Calculated properties

| formula | symmetry | case | theory | remark | result |
|---|---|---|---|---|---|
| Na3CeSn2S6 | C2/m | - | DFT (r2SCAN) | - | magnetic moment at the Ce site 0.40 Bohr magnetons; magnetic moment at the Sn site 0.04 Bohr magnetons |
| CuPd(110) on YVO4(110) (zircon structure) | - | - | r2SCAN+rVV10 | this method failed a lab check: a work of adhesion's change between two substrates | interface separation energy 0.83 J/m^2; W<sub>adh</sub> (upper limit 2 × metal surface energy) 0.83 J/m^2; angle of contact 125 degrees |
| Ba<sub>2</sub>Pb<sub>2</sub>Sn<sub>4</sub>Sr | C2/m | - | r2SCAN+rVV10 | - | magnetic moment 0.0 μ_B/atom |
| B<sub>4</sub>LaRu<sub>4</sub> | P4<sub>2</sub>/n | 99Ru Mössbauer parameters | DFT (r2SCAN) | - | δ(Ru) relative to metallic Ru -0.13 mm/s; eQV_zz(Ru) 0.52 mm/s; EFG V<sub>zz</sub> (Ru) 6.77 ×10²¹ V/m²; quadrupole asymmetry parameter for ruthenium 0.54 |
| SrY2S3 | P-3m1 | (11-20) surface, 5.9 Å film | SevenNet-l3i5 (machine-learned potential) | - | surface energy γ 0.9 J/m^2 |
| Al<sub>2</sub>S<sub>12</sub>Si<sub>2</sub>Ta<sub>3</sub> | P-62m | - | DFT (r2SCAN) | - | formation energy per atom -1.0 eV atom⁻¹ |
| Sr2CuF6 | Pba2 | - | r2SCAN+U | - | formation energy per atom -3.4 eV atom⁻¹ |
| Mn3Ni4Ga | P4/mmm | - | DFT (r2SCAN) | - | volumetric mass density 7.90 g/cm3; E<sub>compound</sub> − E<sub>competing</sub> phases 32 meV per atom; cohesive energy 4.20 eV atom⁻¹; DOS at the Fermi level 0.47 per eV per atom |
| H<sub>6</sub>Li<sub>2</sub>NaRh | P-3m1 | - | r2SCAN shifted to the HSE06 gap | - | RI at 589 nm (polarization ⊥ c) 1.83; refractive index along the c axis at 589 nm 1.76 |
| monoclinic HfO<sub>2</sub> | - | W<sub>Hf</sub>–Y<sub>Hf</sub> pair | DFT (r2SCAN) | - | ΔE relative to the closest pair (lowest found, q = +1, d = 4.54 Å) 0.29 eV |
| Na3OCl | Pm-3m | - | G₀W₀@r2SCAN | - | calculated direct bandgap E<sub>g</sub>,dir (G0W0 with SOC) 4.81 eV; lowest direct bandgap relative to the fundamental bandgap (one-shot GW with spin-orbit interaction) 0.00 eV |
| Pd<sub>2</sub>SnY<sub>2</sub> | C2/c | - | DFT (r2SCAN) | - | L* 78; CIELAB a* 1; CIE b* 16; C* 16 |
| TiIrZn | Cmcm | - | DFT (r2SCAN) | - | plasma frequency ω<sub>p</sub> 4.83 eV; rms Fermi velocity ⟨v_F²⟩^(1/2) 6.06 ×10⁵ m/s; bulk resistivity × electron mean free path 13.6 ×10⁻¹⁶ Ω m²; minimum plasma frequency 3.12 eV; plasma frequency along the direction where it is highest 6.09 eV; resistivity–mean free path product along the best axis 9.54 ×10⁻¹⁶ Ω m² |
| Bi<sub>2</sub>FLa<sub>2</sub>OS<sub>4</sub> | P-4m2 | - | DFT (r2SCAN) | - | La 5d contribution to N(E<sub>F</sub>) in states per eV per La atom 0.034; La 4f contribution to N(E<sub>F</sub>) in states per eV per La atom 0.009; Bi 6s contribution to N(E<sub>F</sub>) in states per eV per Bi atom 0.009; Bi 6p contribution to N(E<sub>F</sub>) in states per eV per Bi atom 0.94; O 2p contribution to N(E<sub>F</sub>) in states per eV per O atom 0.006; S 3p contribution to N(E<sub>F</sub>) in states per eV per S atom 0.063 |
| Al<sub>4</sub>As<sub>4</sub>SZn | R3m | - | hybrid DFT (HSE06) | - | formation energy per atom -0.7 eV atom⁻¹ |
| Ga3PSb2 | I-4m2 | at 1.5 GPa | DFT (PBEsol) | without LO-TO splitting | ω<sub>max</sub>(Γ) 324 1/cm |
| Ba2NiI | P21/m | - | DFT (r2SCAN) | - | density of states within about 0.2 eV of the Fermi energy 0.852 states/eV per atom |
| Sr2Cu2In | C2/c | - | DFT (r2SCAN) | - | number of 3d electrons per copper atom in filled states 9.8; normalized first moment of the occupied Cu 3d projected density of states about E<sub>F</sub> -2.85 eV; number of 5s electrons per indium atom in filled states 1.6; normalized first moment of the occupied In 5s projected density of states about E<sub>F</sub> -5.38 eV; number of 5p electrons per indium atom in filled states 3.2; normalized first moment of the occupied In 5p projected density of states about E<sub>F</sub> -1.64 eV |
| Ti4Zn3In | P4/mmm | - | DFT (r2SCAN) | - | first-neighbor distance r(Ti–Zn) 2.77 Å; first-neighbor distance r(Zn–In) 2.83 Å |
| Al<sub>4</sub>BaO<sub>8</sub>Sr | Imm2 | - | DFT (r2SCAN) | - | first-neighbor distance r(Al–O) 1.75 Å; first-neighbor distance r(Sr–O) 2.55 Å; first-neighbor distance r(Ba–O) 2.80 Å |
| MgS<sub>8</sub>Sr<sub>3</sub>Y<sub>3</sub> | R-3m | neutral V<sub>Sr</sub> defect, 30-atom cell, from the pure elements | r2SCAN+D3(BJ)-ATM | doubtful: it includes the strain energy of another functional's geometry | E<sub>f</sub> 2.6 eV |
| Al<sub>2</sub>Mg<sub>2</sub>S<sub>3</sub>Te<sub>2</sub> | P-3m1 | CB electrons | r2SCAN with spin–orbit coupling | - | Seebeck coefficient at 900 K and a carrier concentration of 1e+18 cm⁻³ -659 μV/K; Seebeck coefficient at 900 K and a carrier concentration of 1e+19 cm⁻³ -461 μV/K; Seebeck coefficient at 900 K and a carrier concentration of 1e+20 cm⁻³ -268 μV/K; Seebeck coefficient at 900 K and a carrier concentration of 1e+21 cm⁻³ -108 μV/K |
| AgCaGa<sub>2</sub>Zn | I-4m2 | - | DFT (r2SCAN) | - | Re(ε) at 633 nm -5.9; absorptive part ε<sub>2</sub> of the complex permittivity for 633 nm light 12 |
| AgGaGeSe<sub>4</sub> | I-4 | - | r2SCAN with spin–orbit coupling | - | ratio of electrical conductivity to relaxation time at 900 K without doping 0.00043 ×10¹⁸ per Ω m s |